DFT results

r2SCAN meta-GGA predicts that Sr₄NiIn in P-1 (wavelength: 633, thickness: 10) has a b* value of 2, a chroma of 2, a total solar absorptance of a smooth, flat surface of 45 %, a visible light transmittance of a film 10 nm thick of 37 %, a hyperbolic window width ΔE of 0.00 eV and a difference in %R between polarizations (λ = 633 nm) of 5 points.